Simulation summary

At the r2SCAN+rVV10 level, orthorhombic CaVSb3 in Pbcm shows a calculated band gap including spin-orbit coupling of 0.00 eV. At the hybrid DFT (HSE06) level, a random solid solution of Cu2Cd0.125Zn0.875GeS4 in Pmn21 shows a calculated band gap including spin-orbit coupling of 1.76 eV and a calculated bowing constant of the band gap of 0.01 eV. According to r2SCAN+U, monoclinic Bi2NiCrO6 in P21/c has a calculated band gap including spin-orbit coupling of 0.00 eV. According to DFT (r2SCAN), cubic Ta6NiRu in Pm-3 has a calculated band gap including spin-orbit coupling of 0.00 eV. According to hybrid DFT (HSE06), orthorhombic ZnInSb in Pnma has a calculated band gap including spin-orbit coupling of 0.00 eV. At the DFT (r2SCAN) level, hexagonal TaFe3B2 in P6/mmm shows a calculated band gap including spin-orbit coupling of 0.00 eV. According to DFT (r2SCAN), EuGaSnH in P3m1 has a calculated band gap including spin-orbit coupling of 0.00 eV. At the r2SCAN+rVV10 level, orthorhombic Sc4Sb3Te in Cmmm shows a calculated band gap including spin-orbit coupling of 0.00 eV.